First-principles data

Calculations on AlBiSe in No. 62 (cell parameters taken from AlBiTe) with HSE06 hybrid DFT yield a threshold energy for strong absorption (10 per micrometer) of 2.141 eV, a reflectance R at λ = 589 nm of 32.24 %, a n at 589 nm of 3.572, a n at 193 nm of 1.333 and a k (193 nm) of 1.900.

Calculations on pyrite-type GeN2 (-3% [111] uniaxial strain) with HSE06 hybrid DFT yield a threshold energy for strong absorption (10 per micrometer) of 5.350 eV, a reflectance R at λ = 589 nm of 16.82 %, a n at 589 nm of 2.391, a k (589 nm) of 0.000, a n at 193 nm of 2.980 and a k (193 nm) of 0.348.

With DFT (PBEsol), we obtain for ordered Zn0.2Cd0.8Se in No. 82 a threshold energy for strong absorption (10 per micrometer) of 2.337 eV, a reflectance R at λ = 589 nm of 25.32 %, a n at 589 nm of 2.972, a k (589 nm) of 0.376, a n at 193 nm of 2.046 and a k (193 nm) of 1.619.

Calculations on ordered Zn0.5Cd0.5CN2 in No. 164 ((3+3) SL) with r2SCAN meta-GGA yield a threshold energy for strong absorption (10 per micrometer) of 4.403 eV, a reflectance R at λ = 589 nm of 14.12 %, a n at 589 nm of 2.204, a k (589 nm) of 0.000, a n at 193 nm of 1.940 and a k (193 nm) of 1.173.

Calculations on Ag5F4I in No. 87 with HSE06 hybrid DFT yield a threshold energy for strong absorption (10 per micrometer) of 3.726 eV, a reflectance R at λ = 589 nm of 14.48 %, a n at 589 nm of 2.228, a k (589 nm) of 0.025, a n at 193 nm of 1.755 and a k (193 nm) of 1.072.

Calculations on Ba4Ga6O12S in No. 217 with mBJ yield a threshold energy for strong absorption (10 per micrometer) of 6.144 eV, a reflectance R at λ = 589 nm of 5.696 %, a n at 589 nm of 1.627, a k (589 nm) of 0.000, a n at 193 nm of 2.173 and a k (193 nm) of 0.578.

Calculations on Ba2GeS3 in No. 15 with r2SCAN meta-GGA yield a threshold energy for strong absorption (10 per micrometer) of 3.044 eV, a reflectance R at λ = 589 nm of 22.02 %, a n at 589 nm of 2.768, a k (589 nm) of 0.000 and a k (193 nm) of 1.248.

With DFT (PBEsol), we obtain for Ca3Ga3O14Sn2V in No. 150 (cell parameters taken from Ca3Al3Sn2VO14) a threshold energy for strong absorption (10 per micrometer) of 2.471 eV, a reflectance R at λ = 589 nm of 20.26 %, a n at 589 nm of 2.615, a n at 193 nm of 1.968 and a k (193 nm) of 0.881.